Calculated properties

| Formula | Space group | Theory | Result |
|---|---|---|---|
| RbSc10O3 | R3m | DFT-r2SCAN | volume 19.9 Å³ per atom |
| C34H22F4 | P-1 | r²SCAN+rVV10 | energy above hull 216 meV/atom; cohesive energy 5.39 eV/atom; density 1.43 g/cm³ |